Simulation summary

r2SCAN+rVV10 run on InTaCl6 in C2/c, No. 15 finished: unit cell volume (32 atoms) = 825.9 Å³, volume per atom = 25.81 Å³
PET-MAD-S 1.6 (machine-learned potential) run on LaLuCu2O2Se2 in P4mm finished: conventional cell volume (8 atoms) = 135.6 Å³
HSE06 run on Mg2Mn3O8 in P6_3mc, No. 186 finished: conventional cell volume (26 atoms) = 262.9 Å³
PET-OMat-S (machine-learned potential) run on Ti2Nb3Ru5 in P4/mmm, No. 123 finished: unit cell volume (10 atoms) = 154.7 Å³, volume per atom = 15.47 Å³
r2SCAN0 run on Re4Si7 in Cm, No. 8 finished: conventional cell volume = 590.5 Å³, number of formula units Z = 4
B3LYP run on Mg7Hg8CdO16 in C2/m finished: conventional cell volume = 912.0 Å³, number of formula units Z = 2
RPBE run on zinc-blende CuCl in F-43m finished: cell volume (Z = 4) = 170.2 Å³, volume per atom = 21.28 Å³
Tersoff (force field) run on CSi3 in P3m1, No. 156 finished: volume of the conventional unit cell (Z = 1) = 57.82 Å³, volume per atom = 14.46 Å³
vdW-DF2 run on RuNb3O8 in R-3, No. 148 finished: unit cell volume (hexagonal axes, Z = 3) = 409.1 Å³
r2SCAN+rVV10 run on boron monoselenide (BSe) in R-3m, No. 166 finished: unit cell volume (hexagonal axes) = 194.9 Å³, number of formula units Z = 6
optB86b-vdW run on Cu2F in R-3m, No. 166 finished: unit cell volume (hexagonal axes) = 97.92 Å³, number of atoms in the cell = 9
r2SCAN run on TiPdSb in Pnma, No. 62 finished: cell volume (12 atoms) = 220.4 Å³
GFN1-xTB (tight binding) run on WSi4C5 in P3m1 finished: unit-cell volume (10 atoms) = 117.6 Å³
PBEsol run on MgRh2In in Fm-3m, No. 225 finished: volume of the conventional unit cell = 246.2 Å³, number of atoms in the cell = 16
PET-OMat-S (machine-learned potential) run on AgGa5 in I4/mcm finished: unit cell volume = 464.7 Å³, number of formula units Z = 4
LDA run on L12 scandium trialuminide in Pm-3m, No. 221 finished: unit-cell volume = 65.79 Å³, number of atoms in the cell = 4